compound & space group & functional & effective valence band density of states (300 K) [cm^-3] & energy offset ΔE to the next same-spin valence band [eV] & E$_{VBM}$ − E$_{VBM}$(opposite spin) [eV] \\
\hline
K$_2$MnSi$_3$O$_8$ & P1, triclinic & r2SCAN+U & 4.2e+20 & 0.49 & 1.83 \\